Computed values

Ti4RuGe (Pm) / r2SCAN / volume of the conventional unit cell (Z = 3): 291.2 Å³ / volume per atom: 16.18 Å³
In2Ga2Al3P7 (R3m) / PBEsol / volume of the conventional unit cell (hexagonal axes, 42 atoms): 912.0 Å³ / volume per atom: 21.71 Å³
NiMnTeO6 (P312) / PBE / volume of the conventional unit cell: 96.84 Å³ / number of atoms in the cell: 9
Ge6S5Se (P2/m) / SevenNet-0 (machine-learned potential) / volume of the conventional unit cell (12 atoms): 252.5 Å³
CoPdBiAs (Pmm2) / PBEsol / volume of the conventional unit cell: 141.3 Å³ / number of formula units Z: 2
Li7Nb8O24 (P1) / r2SCAN / volume of the conventional unit cell: 851.0 Å³ / number of atoms in the cell: 78
HfZn3 (Pm-3m) / PBEsol / volume of the conventional unit cell: 62.81 Å³ / number of formula units Z: 1
A-type Sc2O3 / r2SCAN / volume of the conventional unit cell: 54.94 Å³ / number of atoms in the cell: 5 / volume per atom: 10.99 Å³
TiNiCuSi2 (I-4m2) / PBEsol / volume of the conventional unit cell (10 atoms): 129.0 Å³
V2CO (P-6m2) / SevenNet-0 (machine-learned potential) (remark: doubtful: it relaxed to a cell whose proportions differ from the given one's by over 8%) / volume of the conventional unit cell: 41.64 Å³ / number of atoms in the cell: 4
NbAl2C2 (R-3m) / OFR2 / volume of the conventional unit cell (hexagonal axes, 15 atoms): 177.5 Å³ / volume per atom: 11.84 Å³
RuCoNi2 (F-43m) / SevenNet-l3i5 (machine-learned potential) / volume of the conventional unit cell (Z = 4): 184.8 Å³
Pd4Te5S3 (R3) / PBE / volume of the conventional unit cell (hexagonal axes, 36 atoms): 805.9 Å³
CSe2 (Pa-3) / r²SCAN+rVV10 / volume of the conventional unit cell: 352.2 Å³ / number of atoms in the cell: 12
Hf2Ni3Si5 (Ibam) / r2SCAN / volume of the conventional unit cell (40 atoms): 542.4 Å³
GeBrCl (Pnma) / r²SCAN+rVV10 / volume of the conventional unit cell (12 atoms): 319.1 Å³
hcp Zn (P63/mmc) / PET-OMAD-S (machine-learned potential) / volume of the conventional unit cell (2 atoms): 28.32 Å³
Ta2NbW2Mo (I4mm) / N12 / volume of the conventional unit cell (Z = 4): 395.9 Å³ / volume per atom: 16.50 Å³
Ag3MgAu6Al2O6 (Cm) / r2SCAN / volume of the conventional unit cell (36 atoms): 483.5 Å³
Fe3Co2Pd (P4/mmm) / PBEsol / volume of the conventional unit cell: 70.42 Å³ / number of formula units Z: 1
In2PSb (P3m1) / PBEsol / volume of the conventional unit cell: 357.7 Å³ / number of formula units Z: 3
Ni8Zr7Ti (I4/mmm) / EAM (force field) / volume of the conventional unit cell: 493.2 Å³ / number of formula units Z: 2
Sn2ZrTiO6 (P4mm) / LDA / volume of the conventional unit cell (10 atoms): 129.4 Å³
naquite (FeSi) / MACE-MPA-0 (machine-learned potential) / volume of the conventional unit cell (Z = 4): 85.96 Å³